Simulation summary

[r²SCAN] GaAgCa₄ in P4/mmm, tetragonal: shear modulus of elasticity = 17.3 GPa, Young's modulus E = 43.0 GPa, Poisson's ratio (μ) = 0.24, mass per unit volume = 3.06 g/cm3, modulus of hydrostatic compression = 27.8 GPa, universal elastic anisotropy index = 0.20
[r2SCAN+rVV10] AuLaBaS₃ in Pnma, orthorhombic: electron density-of-states effective mass = 1.2 m_0, N_c at room temperature = 3.5e+19 cm^-3, energy separation between the two lowest conduction bands = 0.01 eV, effective mass of holes = 0.97 m_0, m*_DOS,h = 1.0 m_0, valence-band effective DOS at room temperature = 2.5e+19 cm^-3
[r²SCAN] Al₄AgPtY₂ in Amm2, orthorhombic: CIELAB lightness = 79, CIELAB a* = 1, CIELAB b* (+ yellow, − blue) = 2, C*_ab = 2
[r²SCAN] LiBa2TcH6 in P-3m1: elastic modulus c11 = 91.8 GPa, elastic modulus c12 = 33.2 GPa, elastic modulus c13 = 5.7 GPa, elastic modulus c33 = 86.8 GPa, elastic modulus c44 = 13.4 GPa, elastic modulus c14 = 0.6 GPa